Calculated properties

La3Bi2S (P-3m1) / r2SCAN+rVV10 / imaginary part of the interband dielectric function at 3 eV 9.9 / imaginary part of the interband dielectric function at 5 eV 8.7